First-principles data

We ran SevenNet-l3i5 (machine-learned potential) on AlO<sub>4</sub>P in Cmmm and found that its cell volume V (12 atoms) is 98.47 Å³.
When cubic perovskite CaO<sub>3</sub>Ru is calculated with DFT (r2SCAN), the cell volume is 58.90 Å³, the number of atoms in the cell is 5 and the volume per atom is 11.78 Å³.
When NaScTe<sub>2</sub> in P-3m1 is calculated with DFT (r2SCAN), the cell volume is 116.4 Å³ and the number of atoms in the cell is 4.
When Ag<sub>3</sub>Cd in Pm-3m is calculated with DFT (PBEsol), the unit-cell volume is 69.36 Å³ and the number of formula units Z is 1.
We ran PET-MAD-S 1.6 (machine-learned potential) on Ir<sub>2</sub>RhTa<sub>3</sub>Zr<sub>6</sub> in Cmmm and found that its cell volume is 456.4 Å³, its number of formula units Z is 2 and its volume per atom is 19.02 Å³.
When Be<sub>7</sub>Cu<sub>16</sub>Ge<sub>8</sub>PbTe<sub>32</sub> in P1 is calculated with HSEsol, the unit cell volume (64 atoms) is 1637 Å³ and the volume per atom is 25.58 Å³.
We ran PET-OMat-S (machine-learned potential) on wurtzite SZn and found that its cell volume V is 80.91 Å³ and its number of formula units Z is 2.
When AgGeYb in P-62m is calculated with RPBE, the conventional cell volume is 198.5 Å³ and the number of atoms in the cell is 9.
We ran MACE-MPA-0 (machine-learned potential) on Al<sub>5</sub>NbNiTa in Pmm2 and found that its unit-cell volume is 122.1 Å³ and its number of formula units Z is 1.
We ran DFT (r2SCAN) on Co<sub>2</sub>FeIr<sub>2</sub> in R-3m and found that its unit cell volume (hexagonal axes) is 189.8 Å³, its number of formula units Z is 3 and its volume per atom is 12.65 Å³.
When Tl2TiSb2Se6 in C2/m is calculated with r²SCAN+rVV10, the cell volume V (22 atoms) is 621.1 Å³ and the volume per atom is 28.23 Å³.
When CaF<sub>8</sub>Li<sub>2</sub>Pu in I-4 is calculated with r²SCAN+U, the unit cell volume (Z = 2) is 294.0 Å³.
When Hg2SeS in Cm is calculated with MACE-MPA-0 (machine-learned potential), the unit cell volume (16 atoms) is 465.1 Å³ and the volume per atom is 29.07 Å³.
We ran DFT (PBEsol) on B<sub>4</sub>C<sub>3</sub> in R-3m and found that its cell volume V (hexagonal axes) is 131.3 Å³ and its number of atoms in the cell is 21.
When MgZr in R-3m is calculated with DFT (r2SCAN), the unit cell volume (hexagonal axes) is 134.4 Å³ and the number of atoms in the cell is 6.
We ran DFT (PBE) on Lu2Ru in I4/mcm and found that its unit-cell volume (Z = 4) is 273.4 Å³ and its volume per atom is 22.78 Å³.
We ran DFT (r2SCAN) on BFe<sub>2</sub>Rh<sub>6</sub> in Fm-3m and found that its volume of the conventional unit cell (Z = 4) is 471.8 Å³ and its volume per atom is 13.11 Å³.
When ilmenite-type CdGeO<sub>3</sub> is calculated with optB86b-vdW, the volume of the unit cell (hexagonal axes, 30 atoms) is 345.3 Å³.
We ran vdW-DF-cx on Ba5In4Te4S7 in Imm2 and found that its unit cell volume is 1236 Å³ and its number of formula units Z is 2.
We ran DFT (PBEsol) on CaKNbO<sub>6</sub>Zr in F-43m and found that its cell volume (40 atoms) is 529.6 Å³.
We ran PET-OMat-S (machine-learned potential) on CdMgS<sub>2</sub>SeZn in C2 and found that its unit cell volume is 580.9 Å³ and its number of atoms in the cell is 24.
When NaNbO3 in Pm-3m is calculated with hybrid DFT (HSE06), the unit cell volume (Z = 1) is 60.81 Å³ and the volume per atom is 12.16 Å³.
When HfO<sub>8</sub>Ti<sub>2</sub>Zr in Cmmm is calculated with PET-OMAD-S (machine-learned potential), the unit cell volume is 274.0 Å³, the number of formula units Z is 2 and the volume per atom is 11.42 Å³.
When Au<sub>2</sub>S<sub>3</sub>Si in Cmce is calculated with r²SCAN+rVV10, the volume of the conventional unit cell (Z = 8) is 1188 Å³ and the volume per atom is 24.76 Å³.
We ran TM on RbMgNaTe2 in I-4m2 and found that its cell volume is 336.4 Å³, its number of atoms in the cell is 10 and its volume per atom is 33.64 Å³.
We ran r²SCAN+rVV10 on S<sub>8</sub>SbTi<sub>3</sub> in R-3m and found that its volume of the unit cell (hexagonal axes) is 757.4 Å³ and its number of formula units Z is 3.
We ran DFT (r2SCAN) on AlCu<sub>2</sub>Sc<sub>6</sub> in Immm and found that its conventional cell volume is 739.8 Å³ and its number of atoms in the cell is 36.
When Mo2Te3 in C2/m is calculated with rev-vdW-DF2, the cell volume (20 atoms) is 491.2 Å³.
We ran hybrid DFT (HSE06) on stannite Ag<sub>2</sub>Se<sub>4</sub>SiZn in I-42m and found that its unit cell volume is 391.2 Å³, its number of formula units Z is 2 and its volume per atom is 24.45 Å³.
When FeCo2Ga4 in I4/mmm is calculated with DFT (PBEsol), the volume of the conventional unit cell is 182.1 Å³ and the number of formula units Z is 2.
When AlBNP in P-6m2 is calculated with DFT-LDA, the cell volume V is 55.98 Å³ and the number of atoms in the cell is 4.
When AuBa<sub>2</sub>CuO<sub>4</sub> in P4/mmm is calculated with DFT (r2SCAN), the volume of the unit cell (Z = 1) is 134.8 Å³.